First-principles data

At the r2SCAN meta-GGA level, BaPd2S3 (P41212) (remark: elastically unstable) shows a C11 of 58.1 GPa, a C12 of 59.3 GPa, a C13 of 47.1 GPa, a C33 of 117 GPa, a C44 of 8.7 GPa and a C66 of 4.4 GPa.
According to r2SCAN meta-GGA, the (101) face of ErZn2 (Imma) (terminated by 2 Zn, with Er beneath) has an azimuthally averaged tensile surface stress of 0.9 N/m.
According to HSE06 hybrid DFT, the Na(i)–N(O) center in low quartz (silicon dioxide) has an association energy (positive if bound) for Fermi level at the valence band maximum of -1.13 eV, an association energy (positive if bound) for Fermi level in the middle of the gap of 1.38 eV and an association energy (positive if bound) for neutral defects of 5.03 eV.
According to r2SCAN+rVV10, I4/mcm TiSb2(110) on I41/amd Mg2NF(001) (remark: this method failed a lab check: work of separation) has a work of separation of 0.78 J/m2.
According to GGA-PBEsol, In2GaAl2As5 (R3m) (remark: without LO-TO splitting) has a highest optical phonon frequency at Γ of 363 1/cm.
According to optPBE-vdW, Hf2Zr2S5Te3 (Pm) has a formation energy of -1.41 eV atom⁻¹.
At the r2SCAN meta-GGA level, MgRh6Sb4 (P-6m2) shows a volume per atom of 17.8 Å^3/atom.
At the r2SCAN+D4 level, Bi4O7 (P-1) (-3% biaxial strain in the (100) plane) shows a one-third of the trace of the high-frequency dielectric tensor of 6.262 and a mean long-wavelength refractive index of 2.502.
According to GW (G0W0 from PBEsol), PbCd4Te2Se3 (Cm) has a calculated lowest direct band-gap energy E_dir of 2.023 eV.
According to r2SCAN meta-GGA, V3B2 (P4/mbm) has a d_NN(B–B) of 1.79 Å and a minimum vanadium–boron bond distance d_min of 2.26 Å.
At the r2SCAN+rVV10 level, amorphous Ge36Si27Te37 (remark: a learned potential made the glass; this method failed its lab check; its conductivities tend to be low) shows a k_AF (T = 100 K) of 0.159 W/(m K), a k_AF (T = 150 K) of 0.171 W/(m K), a k_AF (T = 200 K) of 0.177 W/(m K), a k_AF (T = 250 K) of 0.179 W/(m K), a k_AF (T = 400 K) of 0.183 W/(m K) and a k_AF (T = 500 K) of 0.183 W/(m K).
At the r2SCAN meta-GGA level, antifluorite Li2S (Fm-3m) (at 300 K) shows an upper cut-off frequency enclosing 50% of the integrated spectral thermal conductivity κ(ω) for 100 nm grains of 160 1/cm and an upper cut-off frequency enclosing 90% of the integrated spectral thermal conductivity κ(ω) for 100 nm grains of 324 1/cm.
According to GW (G0W0 from r2SCAN), C5H5Br2N (Pca21) (at 4.5 GPa) has a calculated lowest direct band-gap energy E_dir of 4.370 eV.
At the r2SCAN meta-GGA level, Mn5Se8 (F-43m) shows a formation energy of -0.73 eV atom⁻¹.
According to r2SCAN meta-GGA, SrMnZr2N4 (Cmcm) has a maximum local spin magnetic moment μ_spin within a sphere of 3.04 μB.
According to r2SCAN meta-GGA, tellurium(IV) oxide (C2) has a powder SHG coefficient of 5.77 pm/V, a largest second-harmonic generation d coefficient for all-parallel polarisations of 7.69 pm/V and a Miller's delta of 0.135 pm/V.
At the r2SCAN meta-GGA level, BaCu3Al2 (Cmcm) shows an occupation n_5p per Ba atom of 6.0, a Ba 5p-band center vs. E_F (occupied states) of -13.70 eV, an occupation n_3d per Cu atom of 9.8, a Cu 3d-band center vs. E_F (occupied states) of -3.23 eV, an occupation n_3p per Al atom of 2.9 and an Al 3p-band center vs. E_F (occupied states) of -3.01 eV.
At the r2SCAN meta-GGA level, Zr2Pt2GaSb (I-42d) shows a highest electromechanical coupling k² in the thickness-shear mode of 0.3 %, a maximum e_31,f of 0.22 C/m² and an energy-harvesting figure of merit FOM_max of 0.27 GPa.
At the r2SCAN+U level, MgVO2 (R-3m) shows an rms atomic displacement of magnesium per Cartesian direction at 298 K of 0.063 Å, an rms atomic displacement of vanadium per Cartesian direction at 298 K of 0.057 Å and an rms atomic displacement of oxygen per Cartesian direction at 298 K of 0.064 Å.
At the r2SCAN+rVV10 level, Y8Ge3Te5 (R-3m) shows a ρλ along the worst axis of 32.0 ×10⁻¹⁶ Ω m².
At the r2SCAN+rVV10 level, GaTeSe2 (P1) shows a minimum gallium–selenium bond distance d_min of 2.39 Å, a minimum gallium–tellurium bond distance d_min of 2.60 Å and a minimum tellurium–selenium bond distance d_min of 2.71 Å.
According to r2SCAN+U, Ti2VO5 (Cmcm) has a Pugh's ratio B/G of 2.57, a longitudinal sound velocity of 8.45 km s⁻¹, a v_t of 4.28 km s⁻¹, a Debye sound velocity v_D of 4.79 km s⁻¹, a Θ_D of 631 K and a κ_L,min of 1.8 W/(m K).
At the r2SCAN meta-GGA level, Cd3(AsO4)2 (P21/c) shows an average electron effective mass of 0.32 mₑ.
According to r2SCAN+rVV10, I4/mmm Ba2ZrO4(001) on Fm-3m LiCl(100) has a work of separation of 0.407 J/m2, a shortest interatomic distance across the interface of 1.83 Å and an interfacial dipole of -1.08 eV.
According to GFN1-xTB (tight binding), B5As2P3 (R3m) has a volume per atom of 12.4 Å^3/atom.
At the r2SCAN meta-GGA level, Ta on Hf's site next to a vacancy of O in HfZrO4 (Pc) (an ordered alloy) (remark: some electrons of Ta_Hf–v_O(-5) may be the host's own; Ta_Hf–v_O(-5) may not be converged) shows a metastable (4-/5-) transition level above the valence band of 4.73 eV.
According to r2SCAN meta-GGA, Ti7P2S2 (Imm2) has a magnetisation μ_0M of 0.035 T and a Fermi-level spin polarization of -3 %.
According to GGA-PBEsol, Au4Si (I-42m) (-3% uniaxial strain along [110]) has a DOS within ~0.2 eV of E_F of 0.125 states/eV per atom, a strain energy per atom of 2.226 meV/atom and an axial stress under uniaxial loading (tensile positive) of -1.684 GPa.
According to r2SCAN meta-GGA, a-Cu0.64P0.23Ti0.13 (remark: a learned potential made the glass; the alloy has partly unmixed; not converged) has a thermopower at 300 K of -2.3 uV/K.
According to GGA-PBEsol, PbLa2Se3 (P-3m1) has a DOS within ~0.2 eV of E_F of 0.439 states/eV per atom.
At the PBEsol on HSE06 bands+SOC level, holes in MgZn7Se8 (F-43m) shows a 300 K drift mobility of 67 cm2/V·s, a 300 K thermoelectric weighted mobility (μ_W) of 77 cm2/V·s, a D(300 K) of 1.7 cm²/s, a momentum relaxation time at 300 K of 27 fs, a percentage of resistivity due to acoustic-phonon scattering, rounded to the nearest 5 percent of 5 and a conductivity mass (300 K) of 0.71 mₑ.
At the r2SCAN+rVV10 level, Cs2RbCuWTeS4 (P21/m) shows a calculated E_g (direct) of 0.99 eV.